Simulation summary

ordered Cs1.5Na0.5MoS4 [P-3m1] by r2SCAN+rVV10 → energy of formation -1.1 eV per atom
Pt3Ag2 [P-3m1] by LDA → energy of formation 0.0 eV per atom
Ge2BiSbSe6 [Cm] by mBEEF (remark: doubtful: it includes the strain energy of another functional's geometry) → energy of formation -0.1 eV per atom
LiGaS2 [I-42d] by HSE06 → energy of formation -1.1 eV per atom